Within PET-OMAD-S (machine-learned potential), CuAg3I4 in P-43m is found to have an enthalpy of formation of -0.28 eV per atom.